formula	symmetry	system	method	remark	result
Ba2Y3Si2O8F5	Pba2	electrons	r2SCAN + spin-orbit coupling	-	S at carrier concentration 1e+18 cm⁻³ and T = 300 K -422 μV/K; S at carrier concentration 1e+19 cm⁻³ and T = 300 K -230 μV/K; S at carrier concentration 1e+20 cm⁻³ and T = 300 K -79 μV/K
LaAgO₂	R3̄m	p-type carriers	HSE06 + spin-orbit coupling	-	S at carrier concentration 1e+18 cm⁻³ and T = 300 K 776 μV/K; S at carrier concentration 1e+20 cm⁻³ and T = 300 K 379 μV/K; S at carrier concentration 1e+21 cm⁻³ and T = 300 K 183 μV/K
Sr2Zn2Sb2O	P63/mmc	electrons	r2SCAN + spin-orbit coupling	The undoped crystal's own electrons and holes change the coefficient by 10 μV/K or more up to 10¹⁸ per cm³ at 900 K, and the second set's often at heavier doping and lower temperature too. Those values hang on the gap, and on giving electrons and holes the same relaxation time. r2SCAN usually makes a gap too narrow. HSE06 gives these bands a gap of 0.94 eV	S at carrier concentration 1e+18 cm⁻³ and T = 300 K -482 μV/K; S at carrier concentration 1e+19 cm⁻³ and T = 300 K -287 μV/K; S at carrier concentration 1e+20 cm⁻³ and T = 300 K -114 μV/K; S at carrier concentration 1e+21 cm⁻³ and T = 300 K -27 μV/K
Pt₅InAs	P4/mmm	n-type carriers	HSE06 + spin-orbit coupling	-	S at carrier concentration 1e+18 cm⁻³ and T = 300 K -2 μV/K; S at carrier concentration 1e+19 cm⁻³ and T = 300 K -2 μV/K; S at carrier concentration 1e+20 cm⁻³ and T = 300 K -2 μV/K; S at carrier concentration 1e+21 cm⁻³ and T = 300 K -5 μV/K
La₃TaO₇	P1̄	n-type carriers	HSE06 + spin-orbit coupling	-	S at carrier concentration 1e+18 cm⁻³ and T = 300 K -635 μV/K; S at carrier concentration 1e+19 cm⁻³ and T = 300 K -436 μV/K; S at carrier concentration 1e+20 cm⁻³ and T = 300 K -240 μV/K; S at carrier concentration 1e+21 cm⁻³ and T = 300 K -66 μV/K
SrPtO₃	Cmcm	n-type carriers	r2SCAN + spin-orbit coupling	The undoped crystal's own electrons and holes change the coefficient by 10 μV/K or more up to 10¹⁸ per cm³ at 900 K, and the second set's often at heavier doping and lower temperature too. Those values hang on the gap, and on giving electrons and holes the same relaxation time. r2SCAN usually makes a gap too narrow. HSE06 gives these bands a gap of 2.86 eV	S at carrier concentration 1e+18 cm⁻³ and T = 300 K -699 μV/K; S at carrier concentration 1e+19 cm⁻³ and T = 300 K -500 μV/K; S at carrier concentration 1e+20 cm⁻³ and T = 300 K -305 μV/K; S at carrier concentration 1e+21 cm⁻³ and T = 300 K -130 μV/K
YGaO₃	C2/c	p-type carriers	r2SCAN + spin-orbit coupling	-	S at carrier concentration 1e+18 cm⁻³ and T = 300 K 629 μV/K; S at carrier concentration 1e+19 cm⁻³ and T = 300 K 432 μV/K; S at carrier concentration 1e+20 cm⁻³ and T = 300 K 239 μV/K; S at carrier concentration 1e+21 cm⁻³ and T = 300 K 83 μV/K
Sr3Ga3Ge2TaO14	P321	holes	r2SCAN + spin-orbit coupling	The holes are so heavy that they may hop rather than move in bands, which the calculation assumes	S at carrier concentration 1e+18 cm⁻³ and T = 300 K 755 μV/K; S at carrier concentration 1e+19 cm⁻³ and T = 300 K 557 μV/K; S at carrier concentration 1e+20 cm⁻³ and T = 300 K 360 μV/K; S at carrier concentration 1e+21 cm⁻³ and T = 300 K 164 μV/K
YWB4	Pbam	holes	HSE06 + spin-orbit coupling	-	S at carrier concentration 1e+18 cm⁻³ and T = 300 K 529 μV/K; S at carrier concentration 1e+19 cm⁻³ and T = 300 K 333 μV/K; S at carrier concentration 1e+20 cm⁻³ and T = 300 K 148 μV/K; S at carrier concentration 1e+21 cm⁻³ and T = 300 K 30 μV/K
Al₆Ge₅	R3̄c	n-type carriers	HSE06 + spin-orbit coupling	-	S at carrier concentration 1e+18 cm⁻³ and T = 300 K -540 μV/K; S at carrier concentration 1e+19 cm⁻³ and T = 300 K -345 μV/K; S at carrier concentration 1e+20 cm⁻³ and T = 300 K -171 μV/K; S at carrier concentration 1e+21 cm⁻³ and T = 300 K -48 μV/K
PtP₂O₆F₂	P3̄	p-type carriers	r2SCAN + spin-orbit coupling	The holes are so heavy that they may hop rather than move in bands, which the calculation assumes	S at carrier concentration 1e+18 cm⁻³ and T = 300 K 848 μV/K; S at carrier concentration 1e+19 cm⁻³ and T = 300 K 649 μV/K; S at carrier concentration 1e+20 cm⁻³ and T = 300 K 451 μV/K; S at carrier concentration 1e+21 cm⁻³ and T = 300 K 252 μV/K
BaAg₂SiTe₂Se₂	C2	n-type carriers	r2SCAN + spin-orbit coupling	The undoped crystal's own electrons and holes change the coefficient by 10 μV/K or more up to 10¹⁸ per cm³ at 600 K and up to 10¹⁹ at 900 K, and the second set's often at heavier doping and lower temperature too. Those values hang on the gap, and on giving electrons and holes the same relaxation time. r2SCAN usually makes a gap too narrow. HSE06 gives these bands a gap of 0.93 eV	S at carrier concentration 1e+18 cm⁻³ and T = 300 K -389 μV/K; S at carrier concentration 1e+19 cm⁻³ and T = 300 K -199 μV/K; S at carrier concentration 1e+20 cm⁻³ and T = 300 K -61 μV/K